Simulation summary

formula & space group & case & method & remark & result & measured \\
\hline
magnesium zirconium ruthenium germanide Mg$_2$ZrRu$_4$Ge & P4/mmm, tetragonal & - & r2SCAN & - & volume 15.0 Å³ per atom & - \\
AuNi4Tm & F-43m & Li_Au, 1 of 4 replaced & PBEsol & doubtful: the cells may be in different spin or electronic states, so their differences needn't come from the stated change & density of states within about 0.4 eV of the Fermi level 1.990 states/eV per atom; spin polarisation near the Fermi level -54.10 %; net spin moment of the cell 8.89 μB; largest spin moment on one atom 1.573 μB & - \\
intermetallic La$_9$Co$_2$Sn$_3$ & P$\bar{3}$m1, trigonal & - & r2SCAN & - & bulk modulus 42 GPa & - \\
Sc6Sb5As & C2/m & - & r2SCAN & - & mean Bader basin volume (Sc) 12.1 Å³; mean Bader basin volume (Sb) 37.9 Å³; mean Bader basin volume (As) 33.0 Å³ & - \\
FePdF6 & C2/c & - & r2SCAN+U & - & volume 12.6 Å³ per atom & - \\
intermetallic Y$_2$CuIn & Fm$\bar{3}$m, cubic & - & r2SCAN & - & absorption of a small sphere in water (400 to 700 nm) 17 μm²/μm³; absorption of a small sphere in water (700 to 1350 nm) 6.5 μm²/μm³ & - \\
intermetallic SrNiIrAl$_5$ & Imm2, orthorhombic & - & r2SCAN & - & permittivity at 633 nm (ε1) -5.1; permittivity at 633 nm (ε2) 14 & - \\
ordered In$_{0.25}$Al$_{0.75}$As & P$\bar{4}$3m, cubic & valence-band holes & HSE06 with spin–orbit coupling & - & highest power factor over relaxation time (with a coefficient of at least 100 microvolt per K, 300 K) 8.8 ×10¹⁰ W/(m K² s); highest power factor over relaxation time (with a coefficient of at least 100 microvolt per K, 600 K) 34 ×10¹⁰ W/(m K² s) & - \\
intermetallic Zr$_3$Rh & P4/mmm, tetragonal & - & r2SCAN & - & mean Bader charge (Zr) 0.62 e; mean Bader charge (Rh) -1.73 e & - \\
scandium niobium oxide Sc$_{11}$Nb$_3$O$_{24}$ & P1, triclinic & Zr replacing Sc ($\mathrm{Zr_{Sc}}$), Wyckoff position 1a (0.18, 0.36, 0.88) & r2SCAN with HSE06 band edges & - & unpaired electrons (charge +1) 0.00; unpaired electrons (charge 0) 1 & - \\
SrZrSbAsO8 & Cm & - & PBEsol & - & mean electronic relative permittivity 3.555; long-wavelength refractive index (mean over directions) 1.885 & - \\
Ti4AuC2Sb & P-6m2 & - & r2SCAN & - & calculated band gap 0.00 eV & - \\
intermetallic MgPt$_4$Zn$_8$ & I4/mmm, tetragonal & - & r2SCAN & - & electrons per atom (filled shells, Pt 5d) 9.3; band centre from the Fermi level (filled shells, Pt 5d) -3.86 eV; electrons per atom (filled shells, Zn 3d) 10; band centre from the Fermi level (filled shells, Zn 3d) -7.68 eV & - \\
C & Fd$\bar{3}$m, cubic & - & LDA & - & calculated band gap 4.22 eV & band gap 5.47 eV (diamond, 300 K) \\
ordered CdS$_{0.75}$Se$_{0.25}$ & P$\bar{4}$m2, tetragonal & Cl replacing S ($\mathrm{Cl_{S}}$) (site 1 of 2), on 1 of 12 sublattice sites & r2SCAN & - & calculated widest gap near the Fermi level 1.293 eV; calculated gap between filled and empty levels 0.000 eV & - \\
actinium palladium ruthenium oxide AcPdRuO$_6$ & P$\bar{3}$1c, trigonal & - & r2SCAN & - & mean Bader charge (Pd) 1.52 e; mean Bader charge (Ac) 2.42 e; mean Bader charge (Ru) 2.13 e; mean Bader charge (O) -1.01 e & - \\
intermetallic LaNiGa & Pnma, orthorhombic & - & r2SCAN & - & formation energy -0.57 eV per atom & - \\
mullite-type Bi$_2$Fe$_4$O$_9$ & - & - & r2SCAN & - & free path beyond which half of the heat is carried at 300 K by the Boltzmann equation in r2SCAN 67.2 nm; share of the heat-carrying phonons' scattering that is by four-phonon collisions at 300 K by the Boltzmann equation in r2SCAN 11.8 % & - \\
intermetallic Fe$_2$Pt$_3$Cu & P4/mmm, tetragonal & - & r2SCAN & - & bulk modulus 214 GPa & - \\
hafnium sulfide Hf$_5$S$_4$ & I4/m, tetragonal & - & vdW-DF2 & - & volume 21.0 Å³ per atom & - \\
MgCoPd6 & P4/mmm & - & r2SCAN & - & plasma frequency 5.37 eV; rms Fermi velocity 3.94 ×10⁵ m/s; resistivity times mean free path 8.58 ×10⁻¹⁶ Ω m²; lowest plasma frequency 4.78 eV; highest plasma frequency 5.64 eV; resistivity times mean free path along best axis 7.75 ×10⁻¹⁶ Ω m² & - \\
NiIn(BO$_3$)$_2$ & P$\bar{1}$, triclinic & - & HSE06 & - & sizes of the largest moments within atomic spheres (Ni) 0.94 μB & - \\
Tl2Ni3F8 & R-3m & - & r2SCAN+U & - & density 5.81 g/cm³; energy above competing phases 45 meV/atom & - \\
Tl3MnO4 & P63 & - & r2SCAN & the magnetic order is undecided & magnetic moment 0.25 μB per atom & - \\
cobalt platinum fluoride CoPtF$_6$ & P$\bar{3}$1c, trigonal & T/K = 300 & r2SCAN+U & - & cubic forces at classical thermal displacements percent of harmonic 17; four phonon percent of heat carrying phonons scattering 9; tunnelling percent of conductivity 6 & - \\
cesium sodium erbium chloride Cs$_2$NaErCl$_6$ & Fm$\bar{3}$m, cubic & Ba replacing Cs ($\mathrm{Ba_{Cs}}$), in the growth limit that most favours this defect & r2SCAN+rVV10 with HSE06 band edges & further charges may be stable & formation energy with Fermi level at valence band top (charge +1) -4.26 eV; formation energy with Fermi level at valence band top (charge 0) 1.13 eV; formation energy with Fermi level at valence band top (charge -1) 8.44 eV & - \\
copper zinc oxide Cu$_6$ZnO$_8$ & Fm$\bar{3}$m, cubic & ε_[111] = -1.5%, uniaxial & rSCAN & - & density of states within about 0.4 eV of the Fermi level 0.458 states/eV per atom & - \\
intermetallic BaAlSn$_2$ & Cmcm, orthorhombic & - & r2SCAN & - & nearest neighbours (Al–Sn) 2.70 Å; nearest neighbours (Ba–Sn) 3.71 Å & - \\
CaMnB$_2$O$_5$ & P2$_1$/c, monoclinic & - & r2SCAN+U and HSE06 & - & electronic permittivity 2.96; ionic permittivity 6.21; refractive index 1.72; birefringence 0.048; reflectance below the gap 0.070; electronic polarisability 9.23 Å³ per formula unit & - \\
chantalite (CaAl$_2$SiO$_4$(OH)$_4$) & - & - & r2SCAN & - & field gradient Vzz (Si) 0.82 ×10²¹ V/m²; field gradient's asymmetry (Si) 0.00 & - \\
CaVPt2Sn & I-4m2 & - & r2SCAN & - & lowest optical phonon at the zone centre (negative if imaginary) 79.45 cm⁻¹ & - \\
Li2CuRhO4 & P2/m & - & r2SCAN & - & mean spins with what they induce (Cu) 0.67 μB; mean spins with what they induce (Rh) 0.67 μB & - \\